Simulation summary

* In3CuSb2Se2 in P-4m2, No. 115: r²SCAN unit-cell volume (8 atoms) 237.3 Å³, volume per atom 29.66 Å³
* Ba2ScTaO6 in P4/mmm: SevenNet-l3i5 (machine-learned potential) unit-cell volume 144.6 Å³, number of atoms in the cell 10
* Sn3Zr5 in P63/mcm, No. 193: r²SCANh unit-cell volume (16 atoms) 362.2 Å³
* Ag2FeLa5 in Pbam, No. 55: PBEsol unit-cell volume 450.6 Å³, number of atoms in the cell 16
* HgNa2S2 in C2/m, No. 12: r²SCAN unit-cell volume (Z = 2) 251.1 Å³
* Hg3S2Cl2 in C222, No. 21: r²SCAN unit-cell volume (Z = 4) 786.8 Å³, volume per atom 28.10 Å³
* CsCl-type YCu: PET-OMAD-S (machine-learned potential) unit-cell volume (2 atoms) 40.14 Å³, volume per atom 20.07 Å³
* BeGaAsTe in R3m: r²SCAN unit-cell volume (hexagonal axes) 272.8 Å³, number of formula units Z 3
* PtNiAs2 in P-3m1, No. 164: LDA unit-cell volume (4 atoms) 61.55 Å³
* Ga2Pt4MnRe in R-3m, No. 166: PET-OMat-S (machine-learned potential) unit-cell volume (hexagonal axes) 370.4 Å³, number of formula units Z 3, volume per atom 15.43 Å³
* PbCdAs2 in Amm2, No. 38: PBEsol unit-cell volume (Z = 8) 948.3 Å³
* ZrIrPtAu in Pmmm: PET-OMat-S (machine-learned potential) unit-cell volume 67.17 Å³, number of formula units Z 1
* Sc2Rh3Ir3B in R3m: r²SCAN unit-cell volume (hexagonal axes, Z = 3) 382.6 Å³
* HgCd2BeS4 in I-42m, No. 121: PET-OMat-S (machine-learned potential) unit-cell volume 363.4 Å³, number of atoms in the cell 16, volume per atom 22.71 Å³
* AgBiW2O8 in C2/m: r²SCAN+rVV10 unit-cell volume 629.8 Å³, number of formula units Z 4
* rutile hafnium dioxide in P42/mnm, No. 136: r²SCAN unit-cell volume (6 atoms) 75.38 Å³, volume per atom 12.56 Å³
* RuUK2O6 in Fm-3m, No. 225: r²SCAN unit-cell volume 541.6 Å³, number of formula units Z 4
* In5As2Sb3 in Cm, No. 8: r²SCAN unit-cell volume 648.5 Å³, number of formula units Z 2
* Bi2In4Zn in I4/mmm, No. 139: r²SCAN unit-cell volume 392.1 Å³, number of atoms in the cell 14
* orthorhombic bismuth triselenide in Pnma, No. 62: PET-OMat-S+D3(BJ) (machine-learned potential) unit-cell volume (Z = 4) 546.2 Å³
* Ta2TiVC4 in P2/m: PBEsol unit-cell volume 81.28 Å³, number of formula units Z 1, volume per atom 10.16 Å³
* InGaAl2O6 in R3: SevenNet-l3i5 (machine-learned potential) unit-cell volume (hexagonal axes, 30 atoms) 303.0 Å³
* Sn2SrAs2 in R-3m, No. 166: r²SCAN+rVV10 unit-cell volume (hexagonal axes) 412.7 Å³, number of atoms in the cell 15
* Bi4Sb2STe8 in C2/m: r²SCAN+rVV10 unit-cell volume 998.2 Å³, number of atoms in the cell 30